r2SCAN gives Ba5 Nb2 O10 [P1] a magnetic moment of 0.00 μB/formula unit. r2SCAN gives Ga1 O8 V3 [Cm] a magnetic moment of 2.00 μB/formula unit. r2SCAN+rVV10 gives Au1 O6 Se1 Y1 [C2/m] a magnetic moment of 0.00 μB/formula unit. r2SCAN gives Ga1 Zr3 [Pm-3n] (remark: the magnetic order is undecided) a magnetic moment of 0.26 μB/formula unit. PBEsol predicts that Cr5 Mn1 [Cmmm] has a magnetic moment of 0.13 μB/formula unit. r2SCAN predicts that Mg6 Pd3 Sn1 [P-3m1] has a magnetic moment of 0.00 μB/formula unit. r2SCAN predicts that Ca1 Hf2 Mn1 Se6 [P-31m] has a magnetic moment of 0.00 μB/formula unit. r2SCAN gives Ba2 Fe4 O11 Y2 [Cmmm] a magnetic moment of 0.02 μB/formula unit. WC gives Fe1 Li2 O2 [P-3m1] (remark: another spin order may be lower) a magnetic moment of 4.0 μB/formula unit. r2SCAN+rVV10 predicts that Hg1 Na1 O4 Os1 [Cmcm] has a magnetic moment of 0.00 μB/formula unit. PBE predicts that Co1 Gd1 Si3 [I4mm] has a magnetic moment of 0.00 μB/formula unit. r2SCAN+rVV10 predicts that Cd2 Cu1 Ni1 Zn2 [C2/m] has a magnetic moment of 0.00 μB/formula unit. PBEsol predicts that ScRh3B [Pmmm] (remark: the magnetic order is undecided) has a magnetic moment of 0.18 μB/formula unit. r2SCAN predicts that Be1 H4 Mg1 [Ama2] has a magnetic moment of 0.00 μB/formula unit. r2SCAN predicts that Cs2U3OsO12 [R-3m] has a magnetic moment of 0.00 μB/formula unit. PBE predicts that Ag2 Au3 Eu1 [P6/mmm] (remark: another spin order may be lower) has a magnetic moment of 7.03 μB/formula unit. r2SCAN predicts that Fe1 Nb2 [P4<sub>2</sub>/mnm] has a magnetic moment of 0.00 μB/formula unit. HSE06 gives Al1 La1 N2 [P2<sub>1</sub>/c] a magnetic moment of 0.00 μB/formula unit. r2SCAN gives Ba1 Cd1 Lu2 O5 [Cmcm] a magnetic moment of 0.00 μB/formula unit. r2SCAN+rVV10 predicts that Cu2 Se1 Sn1 Te3 Zn1 [Cm] has a magnetic moment of 0.00 μB/formula unit. PBE gives C4 Hf3 Ta1 [Pm-3m] a magnetic moment of 0.00 μB/formula unit. PBEsol gives Co1 Rh1 [P6<sub>3</sub>/mmc] (remark: other calculations of this phase find no net moment) a magnetic moment of 2.17 μB/formula unit. r2SCAN+rVV10 gives MgV5O12 [C2] (remark: another spin order may be lower) a magnetic moment of 3.00 μB/formula unit. r2SCAN gives Cs1 S3 Ta1 [P6<sub>3</sub>mc] a magnetic moment of 0.00 μB/formula unit. optPBE-vdW predicts that N4 Sc3 V1 [P2/c] has a magnetic moment of 0.00 μB/formula unit. r2SCAN predicts that Cs1 Fe1 Mn1 Se3 [C222<sub>1</sub>] has a magnetic moment of 0.00 μB/formula unit. r2SCAN predicts that Mg2SiN4 [P-4] has a magnetic moment of 0.00 μB/formula unit. r2SCAN gives Fe2 Sb1 Sn3 [Fmm2] a magnetic moment of 4.72 μB/formula unit. LDA predicts that Mn2 Se1 Te1 [C222] has a magnetic moment of 0.00 μB/formula unit. r2SCAN predicts that Heusler Co<sub>2</sub>MnSi has a magnetic moment of 5.0 μB/formula unit. PBEsol gives Sc1 Sn5 [Cmcm] a magnetic moment of 0.00 μB/formula unit. r2SCAN gives Mn3As2 [P-4m2] a magnetic moment of 0.00 μB/formula unit.